DFT results

1. GaGe (Cm): PET-MAD-S 1.6 (machine-learned potential) volume of the unit cell (8 atoms) 166.9 Å³
2. Li₇O₂Cl₃ (I4/mmm, No. 139): GGA-PBEsol conventional cell volume 295.9 Å³, number of formula units Z 2
3. V₄Co₄SiGe₃ (P-43m, No. 215): SevenNet-l3i5 (machine-learned potential) cell volume V 167.8 Å³, number of atoms in the cell 12
4. InGa₄AlNP₅ (Cm, No. 8): LDA volume of the conventional unit cell (24 atoms) 453.5 Å³
5. AlPTe₃Se (P1, No. 1): MS0 volume of the unit cell (Z = 1) 196.7 Å³, volume per atom 32.78 Å³
6. KCuBr3 (P21/c): r²SCAN+rVV10 volume of the conventional unit cell (20 atoms) 544.6 Å³
7. AlB2-type ThAl₂: r²SCAN+rVV10 volume of the conventional unit cell 69.85 Å³, number of atoms in the cell 3
8. Pd₃Al (Pm-3m, No. 221): SevenNet-l3i5 (machine-learned potential) volume of the conventional unit cell 60.04 Å³, number of atoms in the cell 4, volume per atom 15.01 Å³
9. Y₃MgPt₄Sb₄ (P-43m, No. 215): r²SCAN volume of the unit cell 278.2 Å³, number of formula units Z 1
10. C₁₄H₁₃ClO₄ (P-1, No. 2): r²SCAN+rVV10 cell volume 611.2 Å³, number of atoms in the cell 64
11. Ga₄Y₃N₇ (R3m, No. 160): r²SCAN cell volume V (hexagonal axes, 42 atoms) 596.0 Å³, volume per atom 14.19 Å³
12. Nb3Ru4Ni (I4/mmm): PET-OMat-S (machine-learned potential) unit-cell volume (16 atoms) 244.3 Å³
13. antiperovskite tetracobalt nitride: SevenNet-l3i5 (machine-learned potential) conventional cell volume 51.73 Å³, number of formula units Z 1
14. (CO₂)₃(BCl₃) (P1, No. 1): r²SCAN+rVV10 cell volume V (26 atoms) 475.3 Å³, volume per atom 18.28 Å³
15. In₂SSe₂ (I4₁md, No. 109): r²SCAN unit cell volume (20 atoms) 680.0 Å³, volume per atom 34.00 Å³
16. dittmarite-type KMnPO₄·H₂O: r²SCAN+U volume of the conventional unit cell 230.4 Å³, number of atoms in the cell 20
17. Ba₂La₂Cu₂Tc₂O₁₁ (P4/mmm, No. 123): r²SCAN+rVV10 cell volume 247.8 Å³, number of atoms in the cell 19
18. WZ gallium arsenide: GGA-PBE unit-cell volume 95.92 Å³, number of atoms in the cell 4
19. face-centered cubic palladium: LAK unit cell volume (4 atoms) 65.47 Å³, volume per atom 16.37 Å³
20. In₄GaP₅ (Imm2, No. 44): MACE-MPA-0 (machine-learned potential) volume of the unit cell 510.5 Å³, number of formula units Z 2
21. SrBi₂O₆ (P-31m, No. 162): PET-MAD-S 1.6 (machine-learned potential) cell volume (9 atoms) 144.1 Å³, volume per atom 16.01 Å³
22. Co2IrPd2 (Immm): r²SCAN cell volume V 135.1 Å³, number of formula units Z 2
23. ZrTi₃C₂S₂ (P3m1, No. 156): LDA conventional cell volume 100.1 Å³, number of atoms in the cell 8
24. AlBP₂ (P-6m2, No. 187): LDA cell volume V 77.35 Å³, number of atoms in the cell 4, volume per atom 19.34 Å³